First-principles data

DFT-LDA run on Sn₂Ge₅Si (P3m1), +3% strain applied along the [0001] axis finished: frequency of the lowest Γ-point optical mode (negative values denote imaginary frequencies) = 44.28 cm^-1
WC run on RbLiCdF6 (P312) (remark: doubtful: a missing or small moment may come from starting with too little spin, or none) finished: frequency of the lowest Γ-point optical mode (negative values denote imaginary frequencies) = 49.02 cm^-1